DFT results

Task: estimate the r²SCAN result for Sn$_{2}$Pt$_{2}$S$_{7}$Te (Cm).
Answer: atomic volume 23 A^3/atom

Task: estimate the r²SCAN result for nickel gallium phosphide (Ni$_{5}$GaP$_{2}$) (Immm).
Answer: atomic volume 12 A^3/atom